Computed values

| Formula | Functional | Remark | Static dielectric constant ε_0 |
|---|---|---|---|
| glassy Sn0.65In0.21Zn0.14O1.76 | r²SCAN | a learned potential made the glass | 14.436 |